When VNiRh₂ in No. 166 is calculated with r2SCAN, the V 3d projected DOS at the Fermi level (states/eV per V atom) is 0.42, the Ni 3d projected DOS at the Fermi level (states/eV per Ni atom) is 0.81 and the Rh 4d projected DOS at the Fermi level (states/eV per Rh atom) is 0.57.
When La2Ni2AsP in P-6m2 is calculated with r2SCAN, the Bader volume averaged over La sites is 21.1 Å³, the Bader volume averaged over Ni sites is 15.8 Å³, the Bader volume averaged over As sites is 23.2 Å³ and the Bader volume averaged over P sites is 22.0 Å³.
We ran r2SCAN+rVV10 with HSE06 band edges on arsenene/antimony telluride bilayer (remark: this method failed a lab check: barrier for holes) and found that its barrier height for holes going from Sb₂Te₃ to arsenene is 0.463 eV.
When Fe2CoGa in F-43m is calculated with revPBE+D3, the ΔEf is -0.20 eV per atom.
When GaPuO₄(OH)₂ in No. 2 is calculated with r2SCAN, the volume per atom is 10.5 Å3/atom.
We ran r2SCAN on YRu2Ga3 in Cmcm and found that its spectral width of the indefinite-permittivity range is 0.00 eV and its ⟨ε2^inter⟩ (800–2500 nm) is 37.
When zinc-blende GaN in F-43m (+2.25% uniaxial strain along [111]) is calculated with PET-OMat-S (machine-learned potential), the energy difference ΔE with respect to the unstrained lattice is 5.957 meV/atom and the uniaxial stress (tension positive) is 7.350 GPa.
We ran r2SCAN on A15 Mo₃Sn in No. 223 (T = 600 K) and found that its heat-carrier mean free path (median) is 20 nm, its median heat-carrier speed is 2.6 km/s and its median phonon scattering time for heat-carrying modes is 6.9 ps.
When InHfTaO₆(210) in No. 102 is calculated with r2SCAN, the surface energy γ is 1.50 J m⁻².
We ran HSE06 on C₈H₁₆Mn₃N₆O₁₆(011) in No. 2 (terminated by H over H, OH, OH, OH, ONH, CO and C₃H, from the bulk band edges) and found that its E_vac − E_CBM is 2.23 eV.
We ran r2SCAN on the a-SiO₂/gallium interface (remark: a learned potential made the glass) and found that its metal gate effective work function is 4.188 eV, its work function of the separated electrode is 4.294 eV and its unrelaxed work of adhesion is 0.169 J m⁻².
We ran r2SCAN+rVV10 on C₁₉H₁₁Cl₂MnN₃ in No. 2 and found that its 1s-projected electron count per H site in the occupied bands is 0.6, its hydrogen 1s band centre (filled states only, valence band top at zero) is -6.61 eV, its 3p-projected electron count per Cl site in the occupied bands is 5.7 and its chlorine 3p band centre (filled states only, valence band top at zero) is -2.43 eV.
When La₄O₄Se₂S in No. 38 is calculated with r2SCAN, the powder d_eff is 21.2 pm/V, the largest nonlinear optical coefficient d with fundamental and second harmonic polarised in the same direction is 38.0 pm/V and the Miller's rule coefficient Δ is 0.128 pm/V.
We ran r2SCAN on the 99Ru Mössbauer spectrum of Ru₂MnAl in No. 123 and found that its isomeric shift of ruthenium referred to Ru metal is -0.22 mm/s.
When β-sodium aluminum dioxide is calculated with r2SCAN, the computed band gap of the nonpolar reference structure is 3.55 eV.
When CdSc₂ZrO in No. 123 (with the lattice vectors of MgSc₂ZrO) is calculated with PBEsol (remark: without LO-TO splitting), the highest-frequency Γ mode without LO–TO splitting is 473 cm-1.
When Li₂SO₄·H₂O in No. 4 is calculated with revPBE, the computed electronic band gap is 5.60 eV.
When Ba₇Ag(BO₃)₆ in No. 2 is calculated with r2SCAN, the elastic stiffness C44 is 26.6 GPa, the elastic stiffness C55 is 31.6 GPa, the elastic stiffness C66 is 28.7 GPa, the elastic stiffness C14 is 4.2 GPa, the elastic stiffness C15 is 5.2 GPa and the elastic stiffness C16 is 1.1 GPa.
When C₁₆H₁₄N₄ in No. 2 is calculated with r2SCAN+rVV10, the minimum H–N interatomic distance is 1.03 Å, the minimum C–H interatomic distance is 1.08 Å and the minimum C–N interatomic distance is 1.33 Å.
When Co2Ag3Ru3 in Amm2 is calculated with r2SCAN, the density of electronic states g(E) within roughly 0.2 eV on either side of the Fermi level is 0.947 states/eV per atom, the spin polarisation in the vicinity of the Fermi level is -2.65 % and the largest single-site spin moment (m_max) is 1.763 Bohr magnetons.
When I4/mmm MoSi2(101) on F-43m GaSb(110) is calculated with r2SCAN+rVV10 with HSE06 band edges (remark: this method failed a lab check: a barrier's change between two metals on one substrate), the n-type Schottky barrier height is 0.03 eV and the p-type Schottky barrier height is 0.59 eV.
We ran r2SCAN+U on KTl₂Cu₂F₇ in No. 139 and found that its net magnetic moment μ is 0.00 μB/atom.
When amorphous ZrO₂-TiO₂-Bi₂O₃ (38.7 mol% TiO₂ and 7.5 mol% Bi₂O₃, balance ZrO₂) is calculated with r2SCAN+rVV10 (remark: a learned potential made the glass), the average Born dynamical charge of bismuth is 4.56 e, the average Born dynamical charge of oxygen is -2.65 e, the average Born dynamical charge of titanium is 4.98 e and the average Born dynamical charge of zirconium is 5.32 e.
When VF5 in Cc is calculated with LDA, the lowest zone-center optical phonon frequency (negative if imaginary) is 13.55 cm-1.
We ran r2SCAN on MgRh on Si(001) and found that its interfacial energy per unit area (γ_int) is -0.71 J m⁻².
When Au₂InAlTe₄ in No. 82 is calculated with PBEsol (remark: without LO-TO splitting), the highest-frequency Γ mode without LO–TO splitting is 288 cm-1.
When K₃CeDy₃Se₈ in No. 166 is calculated with r2SCAN+rVV10, the electron DOS effective mass is 30 m_e, the effective density of states for electrons at T = 300 K is 4.1e+21 cm^-3, the gap to the next-higher conduction band is 0.17 eV, the valence-band hole effective mass is 1.1 m_e, the mh* (DOS) is 2.2 m_e and the hole effective density of states (Nv) at 300 K is 8.3e+19 cm^-3.
When UNpMnFe in No. 216 is calculated with r2SCAN, the interband ε2 at 3 eV is 23 and the interband ε2 at 5 eV is 15.
When Sr₆N₃Br₂F in No. 164 is calculated with HSE06, the computed minimum direct band gap is 2.84 eV and the computed SOC-corrected band gap is 2.68 eV.
When KCa₇YCu₇F₃₂ in No. 3 is calculated with r2SCAN+U, the volume per atom is 12.9 Å3/atom.
When NbW₄CrN₆ in No. 187 (NSP calculation) is calculated with PBEsol, the density of electronic states g(E) within roughly 0.4 eV on either side of the Fermi level is 0.579 states/eV per atom.
When Sc3Sb2Te in Immm is calculated with r2SCAN, the computed electronic band gap is 0.00 eV.